Calculated properties

CoMnPt₂ [P4/mmm, #123]; r²SCAN + spin-orbit coupling; anisotropy constant K: 6.33 MJ/m³; magneto-crystalline anisotropy energy E_MCA: 1.1 meV per magnetic atom
CCr₂Rh [R3̄m, #166]; r²SCAN + spin-orbit coupling; anisotropy constant K: 1.00 MJ/m³; magneto-crystalline anisotropy energy E_MCA: 0.14 meV per magnetic atom
YMnIrSi2 [I-4m2]; r²SCAN + spin-orbit coupling; anisotropy constant K: 1.45 MJ/m³; magneto-crystalline anisotropy energy E_MCA: 0.74 meV per magnetic atom
cubic double perovskite MnO₆Sr₂W; r²SCAN + spin-orbit coupling; anisotropy constant K: -0.065 MJ/m³; magneto-crystalline anisotropy energy E_MCA: -0.053 meV per magnetic atom
CoPt3 [C2/m]; r²SCAN + spin-orbit coupling; anisotropy constant K: 0.59 MJ/m³; magneto-crystalline anisotropy energy E_MCA: 0.21 meV per magnetic atom; μ₀H_K: 2.4 T; magnetic hardness parameter κ: 1.41; upper bound on (BH)_max: 75 kJ/m³; spin magnetisation: 0.61 T [measured: Co0.25Pt0.75 (alloy, disordered fcc, Fm-3m): magnetic anisotropy constant = 0.25 MJ/m³ (perpendicular anisotropy energy, (111)-textured 200 Å-class film grown at 200 °C on Pt underlayer); CoPt3 (Pm-3m): saturation magnetisation = 0.377 T]
Fe₈IrZr₃ [R3m, #160]; r²SCAN + spin-orbit coupling; anisotropy constant K: 3.37 MJ/m³; magneto-crystalline anisotropy energy E_MCA: 0.45 meV per magnetic atom; μ₀H_K: 7.0 T; magnetic hardness parameter κ: 1.70; upper bound on (BH)_max: 292 kJ/m³; spin magnetisation: 1.21 T
CuGaPd₁₄ [Amm2, #38]; r²SCAN + spin-orbit coupling; anisotropy constant K: 0.22 MJ/m³; magneto-crystalline anisotropy energy E_MCA: 0.027 meV per magnetic atom; spin magnetisation: 0.17 T
CdCl₆Cs₂Mn [Fm3̄m, #225]; r²SCAN + spin-orbit coupling; anisotropy constant K: -0.011 MJ/m³; magneto-crystalline anisotropy energy E_MCA: -0.020 meV per magnetic atom